Compound & Space group & Functional & Remark & Result \\
\hline
Cs2Rb3TlBr6 & No. 12 & r2SCAN+rVV10 & - & volume of the unit cell 999.4 Å³; number of formula units Z 2 \\
Zr3Pd2Cu & No. 65 & DFT-r2SCAN & - & conventional cell volume (Z = 2) 217.8 Å³; volume per atom 18.15 Å³ \\
Zr2Au2C & R-3m & DFT-r2SCAN & - & cell volume V (hexagonal axes) 262.1 Å³; number of formula units Z 3 \\
Al2SeSCl2 & P-1 & PET-OMAD-S+D3(BJ) (machine-learned potential) & doubtful: it relaxed to a cell whose proportions differ from the given one's by over 8% & volume of the unit cell 275.4 Å³; number of formula units Z 2 \\
In8SnPb & C2/m & DFT-PBEsol & - & cell volume (20 atoms) 524.2 Å³ \\
HfBi3 & No. 63 & DFT-PBEsol & - & cell volume (16 atoms) 432.9 Å³ \\
RaLaYSnOS & No. 129 & r2SCAN+rVV10 & - & volume of the conventional unit cell (12 atoms) 332.4 Å³ \\
In4P3Sb & Cm & DFT-PBEsol & - & cell volume V 439.8 Å³; number of formula units Z 2 \\
CoPt3 & Pm-3m & HSEsol & - & conventional cell volume 57.00 Å³; number of formula units Z 1; volume per atom 14.25 Å³ \\
ReO3-type UO3 & - & LDA+U & - & unit cell volume 69.56 Å³; number of atoms in the cell 4 \\
Cs3Tl(TeO3)2 & P-3 & DFT-HSE06 & - & unit-cell volume 314.0 Å³; number of atoms in the cell 12 \\
chlorothionite K2Cu(SO4)Cl2 & - & DFT-r2SCAN & - & cell volume V (Z = 4) 769.6 Å³; volume per atom 19.24 Å³ \\
RuIr & P4/mmm & DFT-PBE & - & unit cell volume (2 atoms) 28.27 Å³ \\
ReRh2 & No. 71 & DFT-r2SCAN & - & volume of the unit cell (Z = 2) 83.54 Å³ \\
monoclinic KO3Cl & - & rSCAN & - & unit cell volume 166.6 Å³; number of atoms in the cell 10 \\
LiTl3O2 & C2/m & DFT-r2SCAN & - & conventional cell volume (Z = 4) 537.4 Å³ \\
TaW3S7Se & No. 156 & r2SCAN+D3(BJ) & - & volume of the conventional unit cell 223.0 Å³; number of atoms in the cell 12; volume per atom 18.59 Å³ \\
Sr2Pd4PtSn3 & P-4m2 & DFT-r2SCAN & - & cell volume (10 atoms) 222.6 Å³ \\
ordered Mg4Ag3Al0.5Ga0.5 & No. 139 & DFT-PBEsol & - & cell volume V (32 atoms) 575.0 Å³ \\
SrHfP2 & No. 166 & revPBE & - & volume of the conventional unit cell (hexagonal axes) 278.4 Å³; number of formula units Z 3 \\
Y5Sb4P & No. 139 & r2SCAN+rVV10 & - & volume of the conventional unit cell 564.4 Å³; number of formula units Z 2; volume per atom 28.22 Å³ \\
Zr4AgAl3 & No. 139 & r2SCAN+D3(BJ)-ATM & - & volume of the conventional unit cell 305.6 Å³; number of atoms in the cell 16; volume per atom 19.10 Å³ \\
orthorhombic tridymite (SiO2) & No. 20 & Vashishta (force field) & - & unit cell volume 344.8 Å³; number of formula units Z 8; volume per atom 14.37 Å³ \\
simple cubic Sn & - & DFT-r2SCAN & - & volume of the unit cell (1 atom) 28.63 Å³ \\